First-principles data

At the r2SCAN level, Ga9Al3O17 in R3m shows a total spin moment of 0.00 μB per formula unit. At the r2SCAN level, Ba2ScMn3O7 in Pmmm (remark: another spin order may be lower) shows a total magnetic moment of 12.70 μB/formula unit.